Simulation summary

Calculations on SrAl2Se2S2 (Cccm) (at 300 K) with r2SCAN+rVV10 yield a frequency below which heat is carried (50%) of 45 cm-1 and a frequency below which heat is carried (90%) of 158 cm-1.

With r2SCAN+rVV10, we obtain for the copper chromium sulfide Cu2CrS4 (I-42m) (T/K = 600) a frequency below which heat is carried (50%) of 53 cm-1 and a frequency below which heat is carried (90%) of 138 cm-1.

With r2SCAN, we obtain for CaZrSi2O7 (C2) (at 600 K) a frequency below which heat is carried (50%) of 119 cm-1 and a frequency below which heat is carried (90%) of 490 cm-1.

With r2SCAN, we obtain for the calcium rhodium oxide Ca3RhO6 (R-3) (T/K = 300) a frequency below which heat is carried (50%) of 65 cm-1 and a frequency below which heat is carried (90%) of 150 cm-1.